Formula & Symmetry & Theory & Bulk modulus B [GPa] \\
\hline
ZnSiN$_2$ & P3m1, no. 156 & PBE & 167 \\